Simulation summary

We ran PBEsol on triclinic Zn₃Be₃Si₅GeAs₁₂ (space group P1, #1) and found that its cell volume is 485.8 Å³ and its number of formula units Z is 1. When trigonal AlIn₂N₂As (space group P3m1, #156) is calculated with PBEsol, the unit cell volume is 102.1 Å³ and the number of formula units Z is 1. We ran HSE06+D3(BJ) on rhombohedral ZrTeClI (space group R3m, #160) and found that its cell volume (hexagonal axes, Z = 3) is 340.4 Å³. We ran PET-OMat-S (machine-learned potential) on tetragonal zirconium platinum silicide (Zr₂PtSi₂) (space group P4/mbm, #127) and found that its volume of the unit cell is 169.6 Å³ and its number of formula units Z is 2. When C8H7BrO4 (space group P21/c) is calculated with r2SCAN+rVV10, the volume of the unit cell is 829.6 Å³ and the number of atoms in the cell is 80. We ran PBEsol on rhombohedral silver indium antimonide (Ag₈In₃Sb) (space group R3m, #160) and found that its unit cell volume (hexagonal axes) is 701.8 Å³, its number of formula units Z is 3 and its volume per atom is 19.50 Å³. We ran r2SCAN+U on rhombohedral barium titanium rhenium oxide (Ba₂TiReO₆) (space group R-3m, #166) and found that its unit cell volume (hexagonal axes, 60 atoms) is 778.2 Å³ and its volume per atom is 12.97 Å³. When body-centered cubic K is calculated with PBE, the volume of the conventional unit cell is 147.3 Å³ and the number of atoms in the cell is 2. When tetragonal lead calcium ruthenium oxide (PbCaRu₂O₆) (space group I-42m, #121) is calculated with optB88-vdW, the cell volume V is 243.8 Å³ and the number of atoms in the cell is 20. When MgBeCd2Te4 (space group P3m1) is calculated with PBEsol, the unit cell volume is 247.5 Å³ and the number of formula units Z is 1. When MgCdHgSeTe2 (space group P1) is calculated with PBEsol (remark: doubtful: it relaxed to a cell whose proportions differ from the given one's by over 8%), the unit cell volume is 189.9 Å³ and the number of atoms in the cell is 6. When CsNaPdI2Br4 (space group I-4m2) is calculated with PET-MAD-S 1.6 (machine-learned potential), the cell volume is 621.2 Å³ and the number of formula units Z is 2.